CaF2 [Fm-3m]; G₀W₀@r²SCAN, with spin-orbit coupling where it matters, averaged at 300 K, over all directions; average hole effective mass (G0W0): 2.003 m0